DFT results

FeRu3Si4 (space group No. 229); WC (remark: doubtful: it includes the strain energy of another functional's geometry); energy of mixing from FeSi and RuSi in the Pm-3m structure: 46.83 meV/atom